* Ga2GeCl8 (#12): r2SCAN+rVV10 unit cell volume 592.9 Å³, number of atoms in the cell 22, volume per atom 26.95 Å³
* PtIBr (Cm): r2SCAN+rVV10 unit cell volume 182.2 Å³, number of formula units Z 2
* ScY3Mg2 (#123): PET-OMAD-S (machine-learned potential) cell volume V (Z = 1) 161.2 Å³
* (BF3)(SeOF2)(CF4)2 (P1): r2SCAN+D4 cell volume 260.1 Å³, number of formula units Z 1
* TcRu11O47Br (#1): optB86b-vdW cell volume V 968.4 Å³, number of formula units Z 1, volume per atom 16.14 Å³
* Nb2TaC (#194): DFT (PBEsol) cell volume V 119.6 Å³, number of atoms in the cell 8, volume per atom 14.95 Å³
* rutile FeF2 (P42/mnm): r2SCAN+U volume of the conventional unit cell (6 atoms) 73.50 Å³, volume per atom 12.25 Å³
* HgAt2 (#122): hybrid DFT (HSE06) cell volume 579.3 Å³, number of formula units Z 4
* HgMgSe2 (#187): DFT (PBEsol) volume of the conventional unit cell 105.7 Å³, number of formula units Z 1, volume per atom 26.41 Å³
* Zn3Hg4MgSe8 (#156): PET-MAD-S 1.6 (machine-learned potential) unit cell volume 425.1 Å³, number of formula units Z 1
* ZrHf2Ba3O9 (#164): DFT (PBEsol) unit cell volume (15 atoms) 216.8 Å³
* Sn6In4Zn2Ba7Br2 (#160): r2SCAN+rVV10 cell volume (hexagonal axes, 63 atoms) 2156 Å³
* Ni2Fe5 (#139): DFT (r2SCAN) cell volume V (Z = 2) 161.3 Å³
* V6La3SrLi4O18 (#123): DFT (r2SCAN) unit cell volume (Z = 1) 350.7 Å³
* Sn4GeSi3 (#25): DFT-LDA unit cell volume 215.4 Å³, number of formula units Z 1, volume per atom 26.92 Å³
* Cu8Au (#139): SevenNet-l3i5 (machine-learned potential) volume of the conventional unit cell (Z = 2) 226.2 Å³
* CdZn2Te3 (Cc): r2SCAN+rVV10 volume of the conventional unit cell 722.6 Å³, number of formula units Z 4, volume per atom 30.11 Å³
* La4Mg3Pd (P4/mmm): DFT (r2SCAN) volume of the unit cell 236.7 Å³, number of formula units Z 1
* ZrSiC2 (#156): DFT (PBEsol) unit cell volume (16 atoms) 210.2 Å³, volume per atom 13.14 Å³
* In5N2P2As (#160): HSEsol unit cell volume (hexagonal axes) 636.5 Å³, number of atoms in the cell 30
* Co3YB2 (#191): DFT (r2SCAN) volume of the unit cell (6 atoms) 64.26 Å³, volume per atom 10.71 Å³
* GeMoO4 (C2/m): r2SCAN0 cell volume V (Z = 4) 239.0 Å³
* Pb5STe2Se2 (#44): SevenNet-l3i5 (machine-learned potential) unit cell volume (20 atoms) 631.9 Å³, volume per atom 31.60 Å³
* Ag2Li (#227): SevenNet-0 (machine-learned potential) volume of the unit cell 487.5 Å³, number of atoms in the cell 24
* CdGdCsSe3 (#63): HSEsol volume of the conventional unit cell 751.2 Å³, number of formula units Z 4, volume per atom 31.30 Å³
* W2NbC2N (#38): DFT (r2SCAN) unit cell volume 127.1 Å³, number of formula units Z 2, volume per atom 10.59 Å³
* Sr2Pt (Pnma): DFT (r2SCAN) unit-cell volume 374.4 Å³, number of formula units Z 4
* Zn3Cd2S3Se2 (#160): Stillinger-Weber (force field) volume of the conventional unit cell (hexagonal axes, 30 atoms) 687.9 Å³
* GeSnS2Se2 (#8): r2SCAN+D3(BJ) conventional cell volume 275.5 Å³, number of atoms in the cell 12
* ordered Hg0.25Zn0.75S (#38): DFT (r2SCAN) unit cell volume 336.4 Å³, number of atoms in the cell 16
* orthorhombic As2O5: MS2 volume of the unit cell (Z = 4) 338.2 Å³
* C8H10FNO (#2): rVV10 volume of the conventional unit cell (Z = 2) 355.7 Å³